{"formula": "Y2Ru(100) surface", "sg": "I4/mcm", "xc": "r2SCAN", "remark": "on (100), C next to Y, H to Ru and Y", "r2SCAN CH4(g) dissociative chemisorption barrier [eV]": 0.827, "r2SCAN activation energy for dissociation of adsorbed CH4 [eV]": 0.90, "r2SCAN transition-state energy for CH4 dissociation [eV]": 0.83, "DFT-r2SCAN energy of side-by-side CH4 dissociation products [eV]": -0.44}